compound & symmetry & theory & reflectance (450 nm) [%] & reflectance (550 nm) [%] & reflectance (633 nm) [%] & reflectance (650 nm) [%] \\
\hline
Au5In2Sb2 & P-1 & DFT (r2SCAN) & 77 & 80 & 82 & 82 \\
Ba4PdAu3 & Pmm2 & DFT (r2SCAN) & 35 & 40 & 43 & 44 \\
SrPt4Si4 & I422 & DFT (r2SCAN) & 50 & 42 & 37 & 37 \\
Ba2Pt4InGa3 & P-4m2 & DFT (r2SCAN) & 41 & 60 & 65 & 65 \\
Ba2Cu3InGe4 & P-4m2 & DFT (r2SCAN) & 45 & 44 & 46 & 46 \\
SrMg2Zn2Ga2 & R-3m & DFT (r2SCAN) & 61 & 58 & 50 & 49 \\
BaAg3Ga2 & C2/m & DFT (r2SCAN) & 52 & 65 & 72 & 72 \\
ScMg2Zr & P4mm & DFT (r2SCAN) & 63 & 63 & 61 & 62 \\
MgAg4Zn4 & I4/mmm & DFT (r2SCAN) & 71 & 77 & 82 & 83 \\
AgZn14Al & Amm2 & DFT (r2SCAN) & 85 & 82 & 79 & 78 \\
CeCoOs & Imma & DFT (r2SCAN) & 59 & 60 & 61 & 61 \\
BaIrGe & P213 & DFT (r2SCAN) & 45 & 49 & 46 & 45 \\
Zr2CrAl3 & P63/mmc & DFT (r2SCAN) & 50 & 51 & 57 & 58 \\
Ba2AgZn6Ga & C2/m & DFT (r2SCAN) & 57 & 58 & 61 & 61 \\
erbium trialuminide (ErAl3) & R-3m & DFT (r2SCAN) & 61 & 61 & 62 & 62 \\
Sc3IrGa3 & C2/m & DFT (r2SCAN) & 44 & 50 & 52 & 53 \\
Nb6Mo5Si & Immm & DFT (r2SCAN) & 57 & 61 & 62 & 62 \\
Ca2MgSnN & P4/mmm & DFT (r2SCAN) & 36 & 29 & 30 & 33 \\
NiCoSe4 & C2/m & r²SCAN+rVV10 & 54 & 54 & 54 & 54 \\
Ca8PtSn2 & C2/m & DFT (r2SCAN) & 47 & 49 & 50 & 50 \\
Sc6Ag5Ga & Cmmm & DFT (r2SCAN) & 40 & 37 & 43 & 45 \\
WPd12Zn3 & P4/mmm & DFT (r2SCAN) & 59 & 59 & 68 & 69 \\
WMo5 & Cmmm & DFT (r2SCAN) & 60 & 58 & 59 & 59 \\
ThMgZn & P-62m & DFT (r2SCAN) & 66 & 71 & 73 & 74 \\